Simulation summary

## MgCu2SiSe3S (Cm)
r2SCAN+rVV10 results
bulk modulus K: 73 GPa

## β-K2Te2
r2SCAN+rVV10 results
bulk modulus K: 15 GPa

## WPbO4 (I4_1/amd)
SevenNet-0 (machine-learned potential) results
bulk modulus K: 66 GPa
measured: WPbO4 (I41/a): bulk modulus = 67 GPa

## AlGeO3 (P-31m)
r2SCAN results
bulk modulus K: 146 GPa

## BaMg5Ge2 (Immm)
r2SCAN results
bulk modulus K: 44 GPa

## V2O3 (P-1)
r2SCAN+U results
bulk modulus K: 191 GPa
measured: V2O3 (karelianite, R-3c): bulk modulus = 171 GPa (isothermal, pressure derivative assumed 4, high-pressure XRD)

## Ti6ZnGa (Pm-3)
PET-OMat-S (machine-learned potential) results
bulk modulus K: 113 GPa

## IrRu2Ba3O9 (R-3m)
r2SCAN results
bulk modulus K: 114 GPa